W2MoC2Si in Cm | PBEsol+DMFT | electronic heat capacity coefficient γ: 3.174 mJ/(mol K²)
Sn3Sb2As in I4/mmm | r2SCAN+rVV10 | energy above hull: 29 meV/atom | cohesive energy: 3.19 eV/atom | states at Fermi level: 0.36 per eV per atom | unenhanced Sommerfeld coefficient: 5.04 mJ/(mol K²) | density: 6.95 g/cm³ | formation energy with spin-orbit coupling: -0.009 eV/atom
Ti4Co2LiIn4 in P2/m | PBEsol+DMFT | electronic heat capacity coefficient γ: 23.35 mJ/(mol K²)
hafnium titanium zirconium nitride (Hf₂Ti₃ZrN₆) in P3̄m1, trigonal | PBEsol+DMFT (remark: doubtful: the k-mesh, or the interpolation on it, may be too coarse) | electronic heat capacity coefficient γ: 10.46 mJ/(mol K²)